| Formula | Symmetry | Functional | Result |
|---|---|---|---|
| C3H5Cl3MnN2 | C2/c, monoclinic | r²SCAN+rVV10 | elastic constant (C44) 6.3 GPa; elastic constant (C55) 7.5 GPa; elastic constant (C66) 5.9 GPa; elastic constant (C15) -1.7 GPa; elastic constant (C25) 1.6 GPa; elastic constant (C35) 5.5 GPa |
| La6CoIrPt2 | R3 | r2SCAN | elastic constant (C11) 73.1 GPa; elastic constant (C12) 47.4 GPa; elastic constant (C13) 48.4 GPa; elastic constant (C33) 74.5 GPa; elastic constant (C44) 19.1 GPa; elastic constant (C14) -1.1 GPa |
| Ta6NiGa2 | P-62m, hexagonal | r2SCAN | elastic constant (C11) 353 GPa; elastic constant (C12) 131 GPa; elastic constant (C13) 152 GPa; elastic constant (C33) 298 GPa; elastic constant (C44) 110 GPa |
| HgAsP | P1 | r2SCAN | elastic constant (C45) 10.0 GPa; elastic constant (C46) -1.3 GPa; elastic constant (C56) -1.0 GPa |
| MgCrP2O7 | C2 | r²SCAN+U and HSE06 | elastic constant (C44) 95.5 GPa; elastic constant (C55) 76.0 GPa; elastic constant (C66) 47.5 GPa; elastic constant (C15) 16.5 GPa; elastic constant (C25) 30.3 GPa; elastic constant (C35) 40.9 GPa |
| HfZrTa4 | F-43m | r2SCAN | elastic constant (C11) 174 GPa; elastic constant (C12) 138 GPa; elastic constant (C44) 23.1 GPa |
| Ti5Ge3 | I4/mcm, tetragonal | r2SCAN | elastic constant (C11) 280 GPa; elastic constant (C12) 60.4 GPa; elastic constant (C13) 87.2 GPa; elastic constant (C33) 183 GPa; elastic constant (C44) 84.1 GPa; elastic constant (C66) 87.5 GPa |
| C4H16Br3CeO4 | P-1, triclinic | r²SCAN+rVV10 | elastic constant (C11) 23.5 GPa; elastic constant (C12) 8.9 GPa; elastic constant (C13) 15.4 GPa; elastic constant (C22) 20.8 GPa; elastic constant (C23) 10.1 GPa; elastic constant (C33) 25.3 GPa |
| MnNiP4 | P2/m, monoclinic | r2SCAN | elastic constant (C44) 98.0 GPa; elastic constant (C55) 178 GPa; elastic constant (C66) 176 GPa; elastic constant (C15) 1.3 GPa; elastic constant (C25) -13.1 GPa; elastic constant (C35) -1.1 GPa |
| Ca8Sn2Ge | C2/m | r2SCAN | elastic constant (C11) 34.4 GPa; elastic constant (C12) 24.4 GPa; elastic constant (C13) 20.2 GPa; elastic constant (C22) 63.8 GPa; elastic constant (C23) 19.9 GPa; elastic constant (C33) 42.5 GPa |
| NbRh6Sn | P4/mmm | r2SCAN | elastic constant (C11) 371 GPa; elastic constant (C12) 183 GPa; elastic constant (C13) 184 GPa; elastic constant (C33) 353 GPa; elastic constant (C44) 145 GPa; elastic constant (C66) 161 GPa |
| Bi6TiO8(PO4)2 | C2, monoclinic | r2SCAN | elastic constant (C44) 35.7 GPa; elastic constant (C55) 42.0 GPa; elastic constant (C66) 26.4 GPa; elastic constant (C15) 13.4 GPa; elastic constant (C25) 3.3 GPa; elastic constant (C35) 11.8 GPa |
| TiSn2Se6 | C2/m, monoclinic | r²SCAN+rVV10 | elastic constant (C44) 21.5 GPa; elastic constant (C55) 27.2 GPa; elastic constant (C66) 23.8 GPa; elastic constant (C15) 14.3 GPa; elastic constant (C25) 8.2 GPa; elastic constant (C35) 22.0 GPa |
| SrY3S4 | Cmmm, orthorhombic | r2SCAN | elastic constant (C11) 151 GPa; elastic constant (C12) 24.0 GPa; elastic constant (C13) 83.8 GPa; elastic constant (C22) 210 GPa; elastic constant (C23) 23.0 GPa; elastic constant (C33) 151 GPa |
| La2ScAl | P21/m | r2SCAN | elastic constant (C46) -3.3 GPa |
| BaSeO3 | P21/m | r2SCAN | elastic constant (C46) 5.6 GPa |
| YPdF5 | P-1 | r2SCAN | elastic constant (C44) 28.8 GPa; elastic constant (C55) 20.3 GPa; elastic constant (C66) 6.9 GPa; elastic constant (C14) 6.5 GPa; elastic constant (C15) -5.4 GPa; elastic constant (C16) -0.4 GPa |
| Na2S2O3 | P21/c, monoclinic | r2SCAN | elastic constant (C11) 52.0 GPa; elastic constant (C12) 23.1 GPa; elastic constant (C13) 16.7 GPa; elastic constant (C22) 49.0 GPa; elastic constant (C23) 20.7 GPa; elastic constant (C33) 50.8 GPa |
| ZnVP2O7 | P-1, triclinic | r²SCAN+U | elastic constant (C44) 48.1 GPa; elastic constant (C55) 93.7 GPa; elastic constant (C66) 67.4 GPa; elastic constant (C14) -11.6 GPa; elastic constant (C15) 21.0 GPa; elastic constant (C16) -0.9 GPa |
| YIrSi3 | I4mm, tetragonal | r2SCAN | elastic constant (C11) 223 GPa; elastic constant (C12) 78.3 GPa; elastic constant (C13) 99.9 GPa; elastic constant (C33) 255 GPa; elastic constant (C44) 66.5 GPa; elastic constant (C66) 55.5 GPa |
| TaCoRhZn | F-43m | r2SCAN | elastic constant (C11) 278 GPa; elastic constant (C12) 182 GPa; elastic constant (C44) 118 GPa |
| MgCrB4 | Pbam | r2SCAN | elastic constant (C44) 131 GPa; elastic constant (C55) 121 GPa; elastic constant (C66) 205 GPa |
| Y2WIr3 | P63/mmc, hexagonal | r2SCAN | elastic constant (C11) 336 GPa; elastic constant (C12) 119 GPa; elastic constant (C13) 140 GPa; elastic constant (C33) 362 GPa; elastic constant (C44) 55.1 GPa |
| RuW2Te4 | P1 | r²SCAN+rVV10 | elastic constant (C11) 122 GPa; elastic constant (C12) 13.4 GPa; elastic constant (C13) 11.5 GPa; elastic constant (C22) 118 GPa; elastic constant (C23) 10.5 GPa; elastic constant (C33) 119 GPa |
| NiP4O11 | P21/c, monoclinic | r²SCAN+U | elastic constant (C46) -1.5 GPa |
| Rh5Pt | Cmmm, orthorhombic | r2SCAN | elastic constant (C44) 178 GPa; elastic constant (C55) 181 GPa; elastic constant (C66) 179 GPa |
| La2FeGa6 | Fm-3m, cubic | r2SCAN | elastic constant (C11) 154 GPa; elastic constant (C12) 37.1 GPa; elastic constant (C44) 33.0 GPa |
| Y2Ru2Ge | C2/c, monoclinic | r2SCAN | elastic constant (C44) 38.0 GPa; elastic constant (C55) 45.0 GPa; elastic constant (C66) 51.1 GPa; elastic constant (C15) -28.8 GPa; elastic constant (C25) 8.7 GPa; elastic constant (C35) -5.4 GPa |
| In11Sb3O24 | P1 | r2SCAN | elastic constant (C24) -4.0 GPa; elastic constant (C25) -4.3 GPa; elastic constant (C26) 10.1 GPa; elastic constant (C34) -7.4 GPa; elastic constant (C35) 16.5 GPa; elastic constant (C36) -7.3 GPa |
| Cu2NiAsO6 | C2/c, monoclinic | r²SCAN+U | elastic constant (C44) 83.0 GPa; elastic constant (C55) 71.7 GPa; elastic constant (C66) 33.0 GPa; elastic constant (C15) -27.4 GPa; elastic constant (C25) 11.4 GPa; elastic constant (C35) 6.2 GPa |
| C15H12BrFN2O4 | P1, triclinic | r²SCAN+rVV10 | elastic constant (C24) 0.9 GPa; elastic constant (C25) -0.1 GPa; elastic constant (C26) -0.6 GPa; elastic constant (C34) 0.2 GPa; elastic constant (C35) 4.1 GPa; elastic constant (C36) 2.6 GPa |
| Sr2Ca3Pd2 | C2/m, monoclinic | r2SCAN | elastic constant (C11) 32.5 GPa; elastic constant (C12) 24.2 GPa; elastic constant (C13) 15.1 GPa; elastic constant (C22) 50.7 GPa; elastic constant (C23) 20.5 GPa; elastic constant (C33) 36.6 GPa |